We ran r2SCAN+rVV10 on Gd₂SnO₅ (Cm, No. 8) (remark: the magnetic order is undecided) and found that its magnetic moment is 1.75 μB per formula unit.

We ran r2SCAN on Cr₂Co₃Ir₃ (Fmmm, No. 69) (remark: doubtful; another spin order may be lower) and found that its magnetic moment is 0.88 μB/formula unit.

We ran r2SCAN on WMn2AlC (P4/mmm) and found that its total magnetic moment per formula unit is 0.00 μB.

When BaInAlSe₄ (I222, No. 23) is calculated with r2SCAN+rVV10, the net moment is 0.00 μB per formula unit.

When Cs₂Fe(SO₄)₂·2H₂O (P1̄, No. 2) is calculated with r2SCAN+U, the magnetic moment per formula unit is 0.00 μB.

When CsZn₄SbAs₂ (R3̄m, No. 166) is calculated with r2SCAN, the net magnetic moment is 0.00 μB per formula unit.

When Ce₂Cr₂Si₂C (C2/m, No. 12) is calculated with r2SCAN, the magnetic moment is 0.00 μB per formula unit.

We ran r2SCAN on AgGaO2 (Pna21) and found that its total spin moment is 0.00 μB/formula unit.

When palmierite-type Sr₃V₂O₈ is calculated with r2SCANh, the net moment is 0.00 μB/formula unit.

When CoPtNi₂ (Pmmm, No. 47) is calculated with r2SCAN+rVV10 (remark: another spin order may be lower), the total spin moment per formula unit is 3.83 μB.

When Sr2La2As3 (R-3m) is calculated with r2SCAN+rVV10, the magnetic moment per formula unit is 0.00 μB.

When pyrochlore WO₃ is calculated with r2SCAN, the magnetic moment is 0.00 μB/formula unit.